Computed values

CuCo (space group P4/nmm) (under 10 GPa pressure) was studied in PET-OMat-S (machine-learned potential), where its relative enthalpy ΔH vs. the P-3m1 polymorph equals 32.87 meV per atom.